First-principles data

We ran HSE06 on Ba₃ZrO₅ in Immm, no. 71 and found that its total magnetic moment per atom is 0.00 μB/atom.

When ZrGeSi in Cmcm, no. 63 is calculated with r²SCAN, the total magnetic moment per atom is 0.00 μB/atom.

We ran r²SCAN on NaLaS2 in P21/c and found that its total magnetic moment per atom is 0.00 μB/atom.

When LaSb₂ in C2/m, no. 12 is calculated with r²SCAN, the total magnetic moment per atom is 0.00 μB/atom.